[DFT (r2SCAN)] tetragonal VCoNi₂ (I-4m2): unscreened free-carrier plasma energy ħω_p = 3.94 eV, minimum unscreened plasma energy over polarizations = 3.80 eV, energy of the lowest plasmon mode = 12.48 eV, total solar absorptance of an opaque surface = 35 %, visible light transmittance of a 10 nm film = 9 %, hyperbolic bandwidth = 0.00 eV
[DFT (r2SCAN)] hexagonal ZrAlB₄ (P6/mmm): unscreened free-carrier plasma energy ħω_p = 5.35 eV, minimum unscreened plasma energy over polarizations = 5.29 eV, energy of the lowest plasmon mode = 21.59 eV, total solar absorptance of an opaque surface = 49 %, visible light transmittance of a 10 nm film = 34 %, hyperbolic bandwidth = 0.00 eV